Calculated properties

Y₄CO₂N (I4/mmm, #139) by r²SCAN → unscreened plasma energy of free electrons 4.10 eV, least unscreened plasma energy over polarisations 3.96 eV, lowest plasmon 12.76 eV, sunlight absorbed by an opaque piece 61 %, daylight through a 10 nm film 57 %, width of hyperbolic range 0.00 eV
lanthanum palladium phosphide (La₂Pd₁₂P₇) (P3̄, #147) by r²SCAN → interband ε2 (3 eV) 9.0, interband ε2 (5 eV) 7.8
cubic BaNbO₃(100) on tetragonal Cu₂ZnSiTe₄(001) by r2SCAN+rVV10 → shortest distance across 1.93 Å, interface dipole -1.23 eV
tungsten zirconium tantalum germanide (WZrTa₂Ge₂) (I4mm, #107) by r2SCAN-L → density of states within about 0.2 eV of the Fermi level 0.551 states/eV per atom
rubidium cerium plutonium sulfide (Rb₄CePu₃S₈) (R3̄m, #166) by r2SCAN+rVV10 shifted to the HSE06 gap → calculated onset above band gap 0.00 eV, onset of direct absorption at 10 per μm 3.10 eV, direct absorption at 589 nm 0.00 per μm, efficiency of an ideal solar cell 0.5 μm thick by direct absorption 11.8 %
barium phosphide (BaP₃) (P2₁/c, #14), at 300 K by r2SCAN+rVV10 → median free path (heat carriers) 27 nm, median speed (heat carriers) 2.2 km/s, median lifetime (heat carriers) 11 ps
Hf₂Si on a Si(111) substrate, with F segregation by r²SCAN → interface energy -0.23 J/m²
Mg3TeO6 (R-3), Mg on Te's site, site 3a at 0 0 0 by r2SCAN with HSE06 band edges → unpaired electrons (charge -2) 2, unpaired electrons (charge -3) 1, unpaired electrons (charge -4) 0.00
Cs₂K₂OBr₂ (I4/mmm, #139) by r²SCAN → calculated smallest direct gap 1.656 eV
Ti₄CN (P2₁/c, #14) by r²SCAN → root-mean-square Fermi velocity 3.27 10⁵ m/s, plasma frequency along a 3.35 eV, plasma frequency along b 3.49 eV, plasma frequency along c 3.31 eV
YAuGa₄ intermetallic (Cmcm, #63) by r²SCAN → width of hyperbolic range 0.00 eV, mean interband ε2 from 800 to 2500 nm 58
Nb2CoIr9 (P4/mmm) by r²SCAN → field gradient Vzz (Nb) -0.73 ×10²¹ V/m², field gradient's asymmetry (Nb) 0.00, quadrupole coupling size (Nb) 5.65 MHz, highest NQR line (Nb) 0.941 MHz, field gradient Vzz (Co) -5.03 ×10²¹ V/m², field gradient's asymmetry (Co) 0.00
Zn₄Se₂STe (I4̄2m, #121) by r²SCAN → mean electronic relative permittivity 6.586, long-wavelength refractive index (mean over directions) 2.566
palladium platinum telluride (PdPtTe₃) (R3̄m, #166) by HSE06 → calculated band gap 0.0 eV
K4La3AcSe8 (R-3m) by r2SCAN+rVV10 → field gradient Vzz (La) 3.87 ×10²¹ V/m², field gradient's asymmetry (La) 0.25, quadrupole coupling size (La) 19.3 MHz, highest NQR line (La) 4.10 MHz, field gradient Vzz (Ac) 10.7 ×10²¹ V/m², field gradient's asymmetry (Ac) 0.00
ZnInGaO₄ (indium gallium zinc oxide) (R3m, #160), substitutional Li impurity at the Zn site by r2SCAN with HSE06 band edges → transition level above valence band (0/-1) 0.81 eV, transition level below conduction band (0/-1) 2.20 eV